[HSE06] InRhIrZr (I-4m2): lowest optical phonon frequency at Γ (imaginary shown as negative) = 136.0 1/cm
[HSE06] AuGa (Pnma) (remark: doubtful: it relaxed to a cell whose proportions differ from the given one's by over 8%): lowest optical phonon frequency at Γ (imaginary shown as negative) = 33.76 1/cm
[PBEsol] double perovskite TaLa2NaO6: lowest optical phonon frequency at Γ (imaginary shown as negative) = 58.74 1/cm, relative permittivity ε_r (electronic contribution, averaged over directions) = 4.563, static refractive index n(0) averaged over directions = 2.136
[PET-OMat-S (machine-learned potential)] Al8Ga4PtCoLa2 (I4/mmm): lowest optical phonon frequency at Γ (imaginary shown as negative) = 41.41 1/cm
[r²SCAN+D3(BJ)-ATM] Ta3NaRb2O9 (P-3m1): lowest optical phonon frequency at Γ (imaginary shown as negative) = -81.66 1/cm, relative permittivity ε_r (electronic contribution, averaged over directions) = 4.987, static refractive index n(0) averaged over directions = 2.233, birefringence Δn (n_e − n_o) = -0.004
[LDA] AlGaIr4Ni2 (P4/mmm) (remark: doubtful): lowest optical phonon frequency at Γ (imaginary shown as negative) = 42.80 1/cm
[PBEsol] LaAlO (P4/nmm): lowest optical phonon frequency at Γ (imaginary shown as negative) = 57.73 1/cm
[r2SCAN] AlHg3La (I4mm), +0.5% biaxial strain in the (001) plane: lowest optical phonon frequency at Γ (imaginary shown as negative) = 32.03 1/cm
[PBEsol] WNbTa4 (C2/m), -1.6% biaxial strain in the (010) plane: lowest optical phonon frequency at Γ (imaginary shown as negative) = 111.8 1/cm
[SevenNet-l3i5 (machine-learned potential)] Ga2CuMg6 (P-62m): lowest optical phonon frequency at Γ (imaginary shown as negative) = 61.19 1/cm
[PET-OMat-S (machine-learned potential)] Ni2CoFe3Ge2 (Fmmm): lowest optical phonon frequency at Γ (imaginary shown as negative) = 28.77 1/cm
[PBEsol] LiRbBr2 (Immm), +1.5% uniaxial strain along [100]: lowest optical phonon frequency at Γ (imaginary shown as negative) = 22.29 1/cm, relative permittivity ε_r (electronic contribution, averaged over directions) = 2.805, static refractive index n(0) averaged over directions = 1.675